Simulation summary

V2GaC (space group P63/mmc) was studied in r2SCAN meta-GGA, where its isochoric molar heat capacity at 50 K equals 10.0 J/(mol K), its isochoric molar heat capacity at 100 K equals 34.0 J/(mol K), its isochoric molar heat capacity at 200 K equals 63.6 J/(mol K), its isochoric molar heat capacity at 298 K equals 77.6 J/(mol K), its isochoric molar heat capacity at 600 K equals 92.8 J/(mol K) and its isochoric molar heat capacity at 1000 K equals 97.2 J/(mol K).